Computed values

Within HSE06, Cu2HgSiSTe2Se (Cm, No. 8) is found to have a unit-cell volume (16 atoms) of 397.3 Å³ and a volume per atom of 24.83 Å³.

Within r2SCAN, ScOsB2 (Pnma, No. 62) is found to have a cell volume (16 atoms) of 180.2 Å³.